DFT results

r2SCAN+rVV10 gives the (001) facet of LuAM (Al2Lu4O9) a surface energy of 1.52 J m⁻².

r2SCAN+U gives the (101) facet of FeO4V2 (I41/a) (top layer half a layer of V, then Fe) a surface energy of 1.41 J m⁻².

r2SCAN predicts that the (001) facet of FeB-type CuEu (top layer Cu, then Eu) has a surface energy of 0.81 J m⁻².

r2SCAN gives the (30-31) facet of Cu6GeZn (P-6m2) a surface energy of 1.33 J m⁻².

r2SCAN gives the (01-15) facet of GeRh3Sm2 (R-3m) a surface energy of 1.54 J m⁻².

r2SCAN gives the (100) facet of LaO6RuSrZn (P21) a surface energy of 1.22 J m⁻².

r2SCAN predicts that the (321) surface of Li2MgSi (P-43m) (remark: perhaps lowered by a distortion) has a surface energy of 0.84 J m⁻².

r2SCAN predicts that the (20-1) facet of Cu3GaIn2Se6 (C2) has a surface energy of 0.41 J m⁻².

r2SCAN+rVV10 gives the (101) surface of Al2TeSe4 (I4/m) a surface energy of 0.46 J m⁻².

r2SCAN predicts that the (01-12) facet of CuMgS2 (R3m) (remark: perhaps lowered by a distortion) has a surface energy of 0.55 J m⁻².

r2SCAN gives the (110) surface of Mo2NiP (I-42m) (no spin) a surface energy of 1.33 J m⁻².

r2SCAN gives the (103) facet of Fe2Ge2La (I4/mmm) a surface energy of 1.07 J m⁻².

r2SCAN+SOC predicts that the (11-20) surface of PtPd5 (P-6m2) (5.4 Å film) (remark: doubtful: it includes the strain energy of another functional's geometry) has a surface energy of 1.85 J m⁻².

r2SCAN gives the (21-1) surface of CoAl(BO3)2 (P21/c) (no spin) a surface energy of 1.18 J m⁻².

PBEsol+U predicts that the (010) facet of Ca5O6Zn (C2/m) (14.9 Å slab) (remark: doubtful: it includes the strain energy of another functional's geometry) has a surface energy of 1.41 J m⁻².

r2SCAN+rVV10 gives the (10-17) facet of ordered Bi2Te1.5Se1.5 (R3m) a surface energy of 0.48 J m⁻².

r2SCAN predicts that the (010) surface of BiMg2VO6 (Cmcm) (ending in half a plane of O over BiMg2) has a surface energy of 1.22 J m⁻².

r2SCAN predicts that the (012) facet of LiN2O6Rb (P212121) has a surface energy of 0.20 J m⁻².

r2SCAN predicts that the (103) surface of Mg3Rh4Al (I41/amd) has a surface energy of 1.97 J m⁻².

r2SCAN+rVV10 predicts that the (061) facet of BNbTa3 (Cmcm) has a surface energy of 3.21 J m⁻².

r2SCAN+rVV10 gives the (011) facet of monoclinic Br6K2Te a surface energy of 0.16 J m⁻².

r2SCAN+rVV10 gives the (201) facet of SC16 AsGa (Pa-3) a surface energy of 0.86 J m⁻². Measurements on AsGa (zinc-blende, F-43m) find a surface energy of 0.86 J/m² ((110) face).

r2SCAN predicts that the (001) surface of SrNbO3 (Pnma) has a surface energy of 1.44 J m⁻².

r2SCAN predicts that the (100) facet of GaO4Ru (P2/c) has a surface energy of 1.16 J m⁻².